DFT results

- bromellite (beryllium oxide) (BeO): PET-OMAD-S (machine-learned potential) average linear thermal expansion coefficient at 300 K 4.907 10⁻⁶/K, Grüneisen parameter at 300 K 0.970, molar heat capacity at constant pressure and 300 K 26.50 J/(mol K), absolute entropy at 298.15 K 14.848 J/(mol K); vs experiment: linear thermal expansion coefficient 9 10⁻⁶/K (average value), Grüneisen parameter 1.27, heat capacity 25.2 J/(mol K) (298 K), standard entropy 14.15 J/(mol K) (298 K)
- HZO (HfZrO4) (Pmn2_1): PET-OMAD-S (machine-learned potential) lowest zone-centre optic mode frequency (negative when imaginary) 76.35 1/cm, average linear thermal expansion coefficient at 300 K 8.796 10⁻⁶/K, Grüneisen parameter at 300 K 1.950, molar heat capacity at constant pressure and 300 K 114.24 J/(mol K), absolute entropy at 298.15 K 108.60 J/(mol K)
- MoRh5 (P-62m): r2SCAN E_hull 16 meV atom⁻¹, energy of cohesion 5.64 eV/atom, density of states at the Fermi level 1.06 per eV per atom, unrenormalised electronic heat capacity coefficient 14.94 mJ/(mol K²), density ρ 12.14 g/cm^3
- Rb2Zn3O4 (C2/c): r2SCAN S_vib(50 K) 27.0 J/(mol K), S_vib(100 K) 82.8 J/(mol K), S_vib(200 K) 178.2 J/(mol K), S_vib(298 K) 251.1 J/(mol K), S_vib(600 K) 395.1 J/(mol K), S_vib(1000 K) 506.7 J/(mol K)